[r²SCAN+rVV10, against HSE06's band edges] Nd₃S₂I₅ (Pnma, orthorhombic), hydrogen in an interstitial position (Hᵢ) (remark: 4f levels left out): distance of the deepest charge transition level from the closer band edge = 0.97 eV, donor ionisation energy (EC − ED) = 0.97 eV, acceptor ionization energy ΔEA from the valence band edge = 1.73 eV, formation energy of H_i⁺ at the VBM = 0.25 eV
[a hydrogen-like model (on r²SCAN's band mass)] Zn₄SeS₃ (R3m, rhombohedral), lithium-on-zinc substitution (Li_Zn) (remark: a hydrogen-like estimate): distance of the deepest charge transition level from the closer band edge = 0.13 eV, acceptor ionization energy ΔEA from the valence band edge = 0.13 eV